Calculated properties

Task: estimate the DFT (PBE) result for IrLa4SbSe2 (I4/mmm, #139).
Answer: formation energy -1.42 eV per atom

Task: estimate the r²SCAN, for the best-conducting or the mean polarisation result for Zr2Se3 (C2/m, #12).
Answer: energy of the lowest plasmon for the best-conducting or the mean polarisation 19.43 eV

Q: What does rev-vdW-DF2 give for Ge7Sb2Se10 (Cm)?
A: The net magnetic moment is 0.00 μB per atom.

Q: What does HSE06 hybrid DFT give for MgBe2BP3O12 (C2, #5)?
A: The net magnetic moment is 0.00 μB per atom.

Task: estimate the rev-vdW-DF2 result for BiCaI2 (R-3m, #166).
Answer: formation energy -1.21 eV per atom

Task: estimate the r2SCAN meta-GGA result for SnReCo2 (Fm-3m, #225).
Answer: volume 14.1 Å³ per atom

Task: estimate the DFT (PBEsol) result for Zr3Sb (I-4, #82).
Answer: net magnetic moment 0.00 μB per atom

Q: What does LAK give for YRu2Si2 (Fmmm)?
A: The density of states within about 0.4 eV of the Fermi level is 0.459 states/eV per atom.

Task: estimate the DFT (PBE) result for Fe2YGe2 (I4/mmm, #139).
Answer: density 7.05 g/cm³, energy above competing phases -28 meV/atom, cohesive energy 4.77 eV/atom and states at Fermi level 0.49 per eV per atom

Q: What does r²SCAN+rVV10 give for Ga2BaSiTe6 (I422, #97)?
A: The net magnetic moment is 0.00 μB per atom.

Q: What does DFT (PBE) give for DySbTe (P4/nmm, #129)?
A: The volume is 28.3 Å³ per atom.

Q: What does HSE06@PBE give for Zn2GeSiN4 (Pc, #7)?
A: The theoretical band gap is 3.94 eV.

Q: What does r2SCAN meta-GGA give for Be2Ru (P-62m, #189)?
A: The volume is 9.5 Å³ per atom.

Task: estimate the r²SCAN+rVV10 result for Lu2I3Cl3 (R32, #155).
Answer: net magnetic moment 0.00 μB per atom

Q: What does r2SCAN meta-GGA give for MgCu2-type Rh2Ba?
A: The density is 9.37 g/cm³, the energy above competing phases is 23 meV/atom, the cohesive energy is 4.44 eV/atom and the states at Fermi level is 0.80 per eV per atom.

Q: What does r2SCAN meta-GGA give for spinel SnInCuS4 (Imma, #74)?
A: The net magnetic moment is 0.00 μB per atom.

Q: What does HSE06 hybrid DFT give for Sr3H3I2Br (Pmm2, #25)?
A: The theoretical least direct gap is 4.33 eV.

Q: What does HSE06 hybrid DFT give for YTlSe2 (P6_3/mmc, #194)?
A: The theoretical band gap is 1.74 eV.

Q: What does r²SCAN+rVV10 give for Ba3TaTe5 (P-62m)?
A: The density is 6.84 g/cm³, the energy above competing phases is 105 meV/atom, the cohesive energy is 4.51 eV/atom and the states at Fermi level is 0.16 per eV per atom.

Q: What does r2SCAN meta-GGA give for Au2Ac (I4_1/amd, #141)?
A: The density is 12.71 g/cm³, the energy above competing phases is 36 meV/atom, the cohesive energy is 4.34 eV/atom and the states at Fermi level is 0.51 per eV per atom.

Q: What does DD-r²SCANH with spin-orbit coupling give for KCsAs2O6 (C2, #5)?
A: The theoretical band gap is 8.06 eV.

Task: estimate the r2SCAN meta-GGA result for FeMn2KS4 (C2/m, #12).
Answer: density 3.01 g/cm³, energy above competing phases 55 meV/atom and cohesive energy 4.00 eV/atom

Q: What does r2SCAN meta-GGA give for hexagonal Laves phase Os2Y?
A: The shear modulus is 50 GPa and the Young's modulus is 138 GPa.

Q: What does rVV10 give for ICl7 (P1, #1)?
A: The density is 2.67 g/cm³.